Calculated properties

Compound & Space group & Theory & Intermediate-to-maximum principal plasma frequency ratio & Flat-surface solar absorptance [%] & Visible light transmittance of a film 10 nm thick [%] & Plasmonic quality factor −ε$_{1}$/ε$_{2}$ at 633 nm & Power reflection coefficient at 633 nm [%] & Difference in reflectivity between polarization directions at a wavelength of 633 nm [points] \\
\hline
SrCu$_{4}$Si & Cmmm & r²SCAN & 0.94 & 32 & 41 & 0.74 & 64 & 13 \\
Cu$_{5}$Ge & R32 & r²SCAN & 0.98 & 25 & 28 & 1.05 & 73 & 3 \\